First-principles data

| Crystal | Space group | System | Method | Remark | Result |
|---|---|---|---|---|---|
| RhAg2Au8 | C2/m | - | r2SCAN | - | interband ε2 at 0.5 eV 75; interband ε2 at 0.75 eV 40; interband ε2 at 1 eV 45; interband ε2 at 1.25 eV 36; interband ε2 at 1.5 eV 27; interband ε2 at 2 eV 14 |
| antifluorite sodium oxide | - | p-type carriers | HSE06 + SOC | The holes are so heavy that they may hop rather than move in bands, which the calculation assumes | thermopower S with 1e+18 carriers/cm³ at 600 K 971 μV/K; thermopower S with 1e+19 carriers/cm³ at 600 K 773 μV/K; thermopower S with 1e+20 carriers/cm³ at 600 K 574 μV/K; thermopower S with 1e+21 carriers/cm³ at 600 K 376 μV/K |
| C10H8Hg2N6S4 | C2/c | - | r2SCAN+rVV10 | - | energy above the hull (EAH) 285 meV per atom; crystal binding energy relative to isolated atoms 4.51 eV per atom; ρ 2.97 g/cm3; formation enthalpy with spin-orbit coupling 0.100 eV per atom |
| Sn(100) on a molybdenum disilicide-type WSi2(110) substrate | - | - | r2SCAN+rVV10 | - | work of interfacial separation per unit area 1.82 J/m^2; min(W_sep, 2γ_metal) 1.19 J/m^2; equilibrium contact angle 0 degrees; interfacial spacing d 2.46 Å |
| CaSc5In3 | P63/mcm | - | r2SCAN | - | E_form -0.44 eV per atom |
| Ni2CuSn | P4/mmm | - | PET-OMat-S (machine-learned potential) | - | θD from the mean sound velocity 347.6 K |
| strontium pyrotantalate | Cmcm | p-type carriers | HSE06 + SOC | - | maximum PF/τ at 300 K 12 ×10¹⁰ W/(m K² s); maximum PF/τ at 600 K 27 ×10¹⁰ W/(m K² s); maximum PF/τ at 900 K 38 ×10¹⁰ W/(m K² s) |
| TiAg | Pmma | +1.2% (010) biaxial strain | HSE06 | - | calculated band gap 0.00 eV |
| CrFeZn2 | P4mm | - | r2SCAN | - | worst-axis resistivity scaling figure of merit ρ0 × λ 26.4 ×10⁻¹⁶ Ω m²; transport spin polarisation 27 % |
| Sc4Mg3Al | R-3m | - | r2SCAN | - | R at λ = 450 nm 56 %; R at λ = 550 nm 55 %; R at λ = 633 nm 57 %; R at λ = 650 nm 57 % |
| tribromofluoromethane | Pnma | - | LDA | without LO-TO splitting | highest-frequency Γ mode without LO–TO splitting 1034 cm⁻¹ |
| ferroelectric cesium dihydrogen phosphate | - | - | r2SCAN | - | NLO coefficient d_powder 0.19 pm/V; largest second-harmonic generation d coefficient for all-parallel polarisations 0.32 pm/V; Miller coefficient 0.083 pm/V |